| Crystal | Space group | Theory | Mean atomic volume of the MLFF-optimized structure [Å^3/atom] | ML-potential energy of formation for structures optimised with the same potential [eV atom⁻¹] | Formation energy with respect to competing phases, with relaxations and energies from the same ML interatomic potential [meV/atom] |
|---|---|---|---|---|---|
| CeNb₂Sb₄ | C2/m | the learned potential PET-OMATPES, at its own relaxed structure and not DFT's | 26.32 | -0.483 | 162 |